| formula | symmetry | case | functional | remark | result |
|---|---|---|---|---|---|
| barium manganese tungstate (Ba2MnWO6) | R-3m | - | r²SCAN | - | crystallographic density D_x 7.01 g/cm3; decomposition energy (negative if stable) 80 meV/atom; cohesive energy 5.95 eV atom⁻¹ |
| RbInTe3 | P2_1/c | - | HSE06 | - | theoretical minimum direct band gap 1.79 eV |
| K3WOHS4 | Pmn21 | - | HSE06 | - | theoretical electronic band gap 3.27 eV |
| BaSc2Te4 | Pnma | - | r²SCAN+rVV10 | - | mean atomic volume 31.9 A^3/atom |
| BaPdBiSb | Cmcm | - | GGA-PBEsol | - | mean atomic volume 28.6 A^3/atom |
| body-centered tetragonal indium | - | +1% uniaxial deformation along [100] | AM05 | doubtful | E_strain -0.486 meV/atom |
| WMo7Ir5Pt3 | Pm | -1% uniaxial strain along [001] | GGA-PBEsol | - | a-axis lattice constant 6.589 Å; b-axis lattice constant 2.741 Å; unit-cell edge length c 12.99 Å; crystallographic density D_x 17.06 g/cm3; ⟨d_NN⟩ 2.692 Å; shortest Mo–X distance (X in the first shell) 2.677 Å |
| TaWC | P3m1 | - | GGA-PBEsol | - | DOS within ~0.2 eV of E_F 0.325 states/eV per atom; average band velocity magnitude at E_F 6.763 10⁵ m/s; arithmetic mean of the Voigt and Reuss shear moduli 174.7 GPa; Hill Young's modulus E_H 439.3 GPa; C11 544.8 GPa; C12 147.7 GPa |